First-principles data

Li2Ba2US5 in #12 was studied in r2SCAN, where its rms displacement along one axis at 298 K (Li) equals 0.130 Å, its rms displacement along one axis at 298 K (Ba) equals 0.108 Å, its rms displacement along one axis at 298 K (U) equals 0.084 Å and its rms displacement along one axis at 298 K (S) equals 0.102 Å.